Simulation summary

C20H20Cl4CuN14 (P-1) by r2SCAN+rVV10 → cell volume (59 atoms) 648.4 Å³
CuNiSrSi (R3m) by DFT-r2SCAN → cell volume (hexagonal axes) 227.1 Å³, number of formula units Z 3
In2Na3Cl5 (C2/m) by PET-OMat-S (machine-learned potential) → cell volume (20 atoms) 545.3 Å³
Sn4PdSe3 (Pm) by r2SCAN+rVV10 → cell volume 198.0 Å³, number of formula units Z 1, volume per atom 24.75 Å³
beta-O by r2SCAN+D3(BJ) (remark: doubtful) → cell volume (hexagonal axes, 6 atoms) 109.4 Å³
Li2CaGeO4 (I-42m) by PET-OMAD-S (machine-learned potential) → cell volume 171.9 Å³, number of atoms in the cell 16
Na2CuAsSe2S2 (C2) by DFT-r2SCAN → cell volume 373.4 Å³, number of atoms in the cell 16
Ti2Ge3C5 (R3m) by PET-OMAD-S (machine-learned potential) → cell volume (hexagonal axes) 369.8 Å³, number of atoms in the cell 30
PtFeSr4O8 (Cmmm) by CHGNet 0.3.0 (machine-learned potential) → cell volume (Z = 2) 396.8 Å³, volume per atom 14.17 Å³
Co4NiCu2 (C2/m) by DFT-r2SCAN → cell volume (14 atoms) 153.5 Å³
ordered K0.5Li0.5ZnAs (P-3m1) by r2SCAN+rVV10 → cell volume 123.6 Å³, number of atoms in the cell 6, volume per atom 20.60 Å³
Hf2NP (R-3m) by PET-OMat-S (machine-learned potential) → cell volume (hexagonal axes, Z = 3) 176.2 Å³
RuSe2 (Pnnm) by SevenNet-l3i5+D3(BJ) (machine-learned potential) → cell volume (6 atoms) 108.7 Å³
TiPH (F-43m) by DFT-PBEsol → cell volume (Z = 4) 164.4 Å³, volume per atom 13.70 Å³
BiLa3O2 (I4/mmm) by DFT-r2SCAN → cell volume 287.4 Å³, number of formula units Z 2
CsKV2Cl6 (P-6m2) by r2SCAN+U → cell volume (10 atoms) 267.5 Å³, volume per atom 26.75 Å³
BaAgS2 (Cmcm) by DFT-r2SCAN → cell volume 424.6 Å³, number of atoms in the cell 16
BiCoZr3 (P2_1/m) by DFT-PBEsol → cell volume 206.0 Å³, number of formula units Z 2
Mn2O4B (P2_1/c) by r2SCAN+U → cell volume (28 atoms) 288.7 Å³
cristobalite-like GeSe2 (I-42d) by r2SCAN+rVV10 → cell volume 323.5 Å³, number of formula units Z 4
RuO2 (P42/mnm) by DFT (LDA) → cell volume (6 atoms) 60.43 Å³
SnTi2CaO6 (Amm2) by DFT-HSE06 → cell volume (Z = 2) 258.0 Å³
FeIrNi2 (Fm-3m) by DFT-PBE (remark: doubtful) → cell volume 188.4 Å³, number of atoms in the cell 16, volume per atom 11.78 Å³
rhombohedral NbKO3 (R3m) by DFT-r2SCAN → cell volume (hexagonal axes, 15 atoms) 195.2 Å³
Pb2SnZnSe4 (Pm) by DFT-PBEsol → cell volume (Z = 1) 240.0 Å³
NbWTaP3 (Cm) by DFT-PBEsol → cell volume 180.7 Å³, number of formula units Z 2
MnBaSbAs (P4/nmm) by DFT-r2SCAN → cell volume 225.0 Å³, number of formula units Z 2
NiCu2 (Cmcm) by EAM (force field) → cell volume 140.6 Å³, number of atoms in the cell 12
AlGa2BP4 (P3m1) by DFT (LDA) → cell volume (8 atoms) 141.2 Å³, volume per atom 17.65 Å³
AlAuCs2I6 (P4/mmm) by DFT-PBE → cell volume (10 atoms) 409.3 Å³
RhNiMgSb (F-43m) by DFT-r2SCAN → cell volume (Z = 4) 241.3 Å³
NbTaAg2O6 (R3) by DFT-PBEsol → cell volume (hexagonal axes) 359.1 Å³, number of formula units Z 3, volume per atom 11.97 Å³